Compound  Space group  Functional  Result
Sc2Se3 (scandium(III) selenide)  P-31c  DFT-r2SCAN  hole mass (in the ab plane) 0.38 m_e; hole mass (along c) 1.3 m_e
Sr2YTaO6  C2/m  DFT-r2SCAN  hole mass (at 13° from c) 2.2 m_e; hole mass (along b) 3.5 m_e; hole mass (at 13° from the normal to the bc plane) 5.0 m_e
SrCeAg2F8  Pmmm  DFT-r2SCAN  hole mass (along c) 8.5 m_e; hole mass (along b) 11 m_e
Ba2GeS4  Ama2  r2SCAN+rVV10  hole mass (along a) 1.1 m_e; hole mass (along c) 1.5 m_e; hole mass (along b) 2.6 m_e
Dy2O2(SO4)  C2/c  DFT-r2SCAN  hole mass (along b) 1.3 m_e; hole mass (along c) 2.0 m_e
thallium strontium zinc fluoride Tl2SrZnF6  C2/m  DFT-r2SCAN  hole mass (along b) 2.5 m_e; hole mass (at 10° from a) 3.1 m_e; hole mass (at 10° from the normal to the ab plane) 4.7 m_e
Bi14MoO24  P1  DFT-r2SCAN  hole mass (at 4° from b) 4.5 m_e; hole mass (at 8° from a) 6.6 m_e; hole mass (at 8° from the normal to the ab plane) 8.2 m_e
rubidium potassium uranium telluride RbK2UTe4  P2/m  r2SCAN+rVV10  hole mass (at 8° from the normal to the ab plane) 1.1 m_e; hole mass (along b) 1.1 m_e; hole mass (at 8° from a) 1.4 m_e